DFT results

Crystal; Space group; Theory; Result
TaHf3C4; Pm-3m; r²SCAN+SOC; "unit cell volume 96.42 Å³; number of formula units Z 1"
niobium carbide (NbC); P6_3/mmc; r²SCAN; cell volume (8 atoms) 92.08 Å³
SrCa2Ga; P4/mmm; HSE06; "unit cell volume 147.4 Å³; number of formula units Z 1"
WMo3SeSTe6; Pm; rev-vdW-DF2; "cell volume V 287.0 Å³; number of formula units Z 1"
Lu2SnS4; Fd-3m; r²SCAN; "unit-cell volume 1468 Å³; number of atoms in the cell 56"
CaLiBi; P4/nmm; PET-OMat-S (machine-learned potential); "volume of the unit cell (Z = 2) 161.3 Å³; volume per atom 26.88 Å³"
Cd7S3Te4; R3m; PBEsol; "cell volume (hexagonal axes) 1259 Å³; number of atoms in the cell 42"
Nb2Ta; C2/m; r²SCAN; "volume of the unit cell 108.1 Å³; number of formula units Z 2; volume per atom 18.01 Å³"
Rb7CaLu6F27; Immm; r²SCAN; unit cell volume (Z = 2) 1622 Å³
ordered MgS0.25Se0.75; R3m; LDA; "cell volume (hexagonal axes) 588.1 Å³; number of atoms in the cell 24"
PdSn3P4; I-42m; SG4; "cell volume 378.2 Å³; number of formula units Z 2"
TaNbWMo; F-43m; LDA; "cell volume 256.9 Å³; number of formula units Z 4"
W4MoC4; I4/m; r²SCAN; "unit cell volume (Z = 2) 198.4 Å³; volume per atom 11.02 Å³"
MoN; P63/mmc; r²SCAN; unit cell volume (8 atoms) 79.92 Å³
RbBC8; P-6; r²SCAN+rVV10; "unit cell volume 1660 Å³; number of formula units Z 12; volume per atom 13.83 Å³"
2H-zinc sulfide; -; optB88-vdW; "volume of the conventional unit cell 81.94 Å³; number of atoms in the cell 4"